DFT results

When Li<sub>2</sub>BaSnS<sub>4</sub> [#121] is calculated with r²SCANh, the net magnetisation is 0.00 μB per formula unit.
When V<sub>2</sub>MnRu<sub>3</sub> [#123] is calculated with r²SCAN (remark: not the ground state), the magnetic moment is 4.77 μB per formula unit.
When K<sub>2</sub>CuU<sub>3</sub>S<sub>8</sub> [#160] is calculated with r²SCAN+rVV10, the net magnetisation is 5.00 μB per formula unit.
We ran GGA-PBE on MgLa<sub>2</sub>CrO<sub>6</sub> [#148] (remark: another spin order may be lower) and found that its net magnetic moment is 2.0 μB/formula unit.